Computed values

| formula | space group | system | experimental value | functional | electronic specific heat coefficient [mJ/(mol K²)] |
|---|---|---|---|---|---|
| Fe$_6$C$_3$N$_2$ | R-3m | - | - | PBEsol+DMFT | 44.05 |
| Co$_5$Cu$_3$ | R-3m | - | - | PBEsol+DMFT | 173.84 |
| V$_2$WFe | Fm-3m | - | - | PBEsol+DMFT | 5.512 |
| Zr2VN2 | C2/m | (110) surface, 12.3 Å film | - | PBEsol+DMFT | 8.820 |
| YCu$_7$O$_{12}$ | Im-3 | - | - | PBEsol+DMFT | 26.92 |
| WCr2PtN | P4/mmm | - | - | PBEsol+DMFT | 37.790 |
| Ti$_4$CoCu$_8$Al$_3$ | P4/mmm | - | - | PBEsol+DMFT | 59.70 |
| TiTlBr$_6$ | R-3 | - | - | PBEsol+DMFT | 9.240 |
| CsCl-type RuHf | - | - | - | PBEsol+DMFT | 0.934 |
| B2 TiAl | - | - | - | PBEsol+DMFT | 7.554 |
| Zr$_2$TiSi$_2$ | P4/mbm | - | - | PBEsol+DMFT | 14.455 |
| Ni2In3 | P-3m1 | - | - | PBEsol+DMFT | 4.585 |
| RuNi6Cu | P4/mmm | - | - | PBEsol+DMFT | 38.856 |
| V$_2$AlO | P6$_3$/mmc | - | - | PBEsol+DMFT | 9.172 |
| NbSi$_2$ | Cmcm | - | NbSi2 (P6222): Sommerfeld coefficient 3.45 mJ/(mol K²) (low-temperature specific heat) | PBEsol+DMFT | 3.192 |
| BaIrRhO$_6$ | P312 | - | - | PBEsol+DMFT | 8.307 |